Compound & Symmetry & Functional & Remark & Result \\
\hline
rock-salt chromium nitride & Fm$\bar{3}$m & PBE & not the ground state & cell volume 71.48 Å³; number of formula units Z 4 \\
cubic Cd$_{4}$Te$_{3}$Se & P$\bar{4}$3m & bond-order (force field) & - & unit cell volume 258.5 Å³; number of atoms in the cell 8 \\